Q: What does PET-OMat-S (machine-learned potential) give for ScCu$_2$PS$_2$ (#139)?
A: The unit cell volume is 222.3 Å³ and the number of atoms in the cell is 12.

Task: estimate the DFT-r2SCAN result for Na$_2$Mo$_7$N$_{12}$ (#8).
Answer: unit cell volume (Z = 2) 482.6 Å³ and volume per atom 11.49 Å³

Q: What does DFT-r2SCAN give for ScTaO$_4$ (#109)?
A: The unit cell volume is 284.7 Å³ and the number of atoms in the cell is 24.

Q: What does DFT-r2SCAN give for Rb$_2$SnO$_3$ (#63)?
A: The unit cell volume (Z = 4) is 459.6 Å³.

Task: estimate the DFT-PBEsol result for TaCu (Cmcm).
Answer: unit cell volume (Z = 4) 116.4 Å³ and volume per atom 14.55 Å³

Task: estimate the DFT-HSE06 result for Ag6Pd2Sn3Sb (Pmm2).
Answer: unit cell volume 265.7 Å³ and number of atoms in the cell 12

Task: estimate the DFT-r2SCAN result for NiGe$_2$ (#64).
Answer: unit cell volume (24 atoms) 354.0 Å³ and volume per atom 14.75 Å³

Q: What does DFT-PBEsol give for Si$_3$Ge$_5$ (#25)?
A: The unit cell volume is 173.2 Å³ and the number of atoms in the cell is 8.